Computed values

According to r²SCAN, Mg substituting for Ag (4-fold site) in Sr2Ag3ZnAl4 in C222 (1 in 9) has an average DOS within approximately ±0.4 eV of the Fermi level of 0.435 states/eV per atom.
According to r²SCAN, Bi_{Sb} in Ni6SiSb in #123 (1 out of 4) has an average DOS within approximately ±0.4 eV of the Fermi level of 0.641 states/eV per atom.